With r2SCAN, we obtain for Rb4SeTe [R-3m] a volume of the conventional unit cell (hexagonal axes) of 858.6 Å³ and a number of formula units Z of 3.